formula, space group, method, remark, result
NaGeSbO5, Pna21, DFT-r2SCAN, -, unit-cell volume (64 atoms) 899.8 Å³
AlSbO4, P63mc, DFT-PBE, -, unit-cell volume 289.4 Å³; number of atoms in the cell 12
HgTl2O, R3m, DFT-r2SCAN, -, "unit-cell volume (hexagonal axes, 12 atoms) 301.2 Å³; volume per atom 25.10 Å³"
BiSbOS2, P4/nmm, r²SCAN+D3(BJ), -, unit-cell volume 206.7 Å³; number of formula units Z 2
As3SbSe2Te4, R3m, HSE06+D3(BJ), -, "unit-cell volume (hexagonal axes, Z = 3) 757.6 Å³; volume per atom 25.25 Å³"
ordered HgS0.6Se0.4, Cm, Stillinger-Weber (force field), -, unit-cell volume (20 atoms) 525.5 Å³
MnPd, P-6m2, SevenNet-l3i5 (machine-learned potential), not the ground state, unit-cell volume 26.67 Å³; number of atoms in the cell 2
CuTaO3, R-3c, r²SCAN+rVV10, -, "unit-cell volume (hexagonal axes, 30 atoms) 327.6 Å³; volume per atom 10.92 Å³"
W5Ta4, C2/m, MACE-MPA-0 (machine-learned potential), -, unit-cell volume (Z = 2) 304.7 Å³
CsK2Cu2Cl7, Ccce, r²SCAN+rVV10, -, unit-cell volume (Z = 4) 1226 Å³
CaSc2Te4, P2/m, r²SCAN+rVV10, -, unit-cell volume 218.0 Å³; number of formula units Z 1
Sr2Pd3Sb4, P-4m2, DFT-PBEsol, -, unit-cell volume (9 atoms) 224.8 Å³